Calculations on Sn$_{2}$Cu$_{2}$La (P4/nmm) with DFT (r2SCAN) yield a volume of the unit cell (10 atoms) of 214.8 Å³.
With SevenNet-l3i5+D3(BJ) (machine-learned potential), we obtain for C$_{10}$H$_{8}$N$_{2}$O$_{2}$Se (P-1) a volume of the unit cell (Z = 2) of 479.0 Å³ and a volume per atom of 10.41 Å³.
Calculations on In$_{7}$Ni$_{2}$Lu$_{2}$Ca (R-3m) with DFT-PBE yield a volume of the unit cell (hexagonal axes, 36 atoms) of 827.3 Å³.
With DFT (r2SCAN), we obtain for SrNaP (Pnma) a volume of the unit cell of 305.5 Å³ and a number of formula units Z of 4.
Calculations on rock salt TaC (Fm-3m) with hybrid DFT (HSE06) yield a volume of the unit cell of 88.08 Å³, a number of formula units Z of 4 and a volume per atom of 11.01 Å³.
Calculations on BeP$_{2}$ (P2$_{1}$/c) with PET-OMAD-S (machine-learned potential) yield a volume of the unit cell of 383.4 Å³, a number of atoms in the cell of 24 and a volume per atom of 15.98 Å³.
With DFT (r2SCAN), we obtain for CaAlB4 (Cmmm) a volume of the unit cell of 244.1 Å³ and a number of formula units Z of 4.
Calculations on BaCaGa₂O₇Zn₂ (Pna2₁) with DFT (r2SCAN) yield a volume of the unit cell of 711.4 Å³ and a number of atoms in the cell of 52.
With HSE06+D3, we obtain for Nb2O5 (Pmmn) a volume of the unit cell of 192.4 Å³, a number of formula units Z of 2 and a volume per atom of 13.74 Å³.
With DFT-PBEsol, we obtain for CaMgMoO₆Sr (F4̄3m) a volume of the unit cell (40 atoms) of 477.2 Å³ and a volume per atom of 11.93 Å³.
Calculations on Fe$_{2}$CuBa$_{2}$F$_{14}$ (C2/c) with r2SCAN+U yield a volume of the unit cell of 1085 Å³ and a number of atoms in the cell of 76.
With DFT-PBEsol, we obtain for Nb$_{4}$TiTaSi$_{4}$ (P4/m) a volume of the unit cell of 154.0 Å³, a number of atoms in the cell of 10 and a volume per atom of 15.40 Å³.